DFT results

1. Li<sub>16</sub>Ta<sub>2</sub>ON<sub>8</sub> (space group R-3, #148), (0001) face, 3 Li termination above 3 N: r2SCAN meta-GGA empty surface states below conduction bottom 1.28 eV, tensile surface stress averaged over directions 1.3 N/m
2. CaAgPO4 (space group Cmcm), (001) surface, ending in half a plane of Ca over O: r2SCAN meta-GGA empty surface states below conduction bottom 0.28 eV, tensile surface stress averaged over directions 0.6 N/m